We ran r2SCAN meta-GGA on tin-119 Mössbauer spectra of Sr2Pt4SnAs3 (P-4m2, No. 115) and found that its chemical isomer shift of tin relative to SnO2 or CaSnO3 is 1.91 mm/s, its QS(Sn) is 1.26 mm/s, its main component Vzz of the EFG tensor at Sn is -15.2 ×10²¹ V/m² and its Sn-site field-gradient asymmetry parameter is 0.00.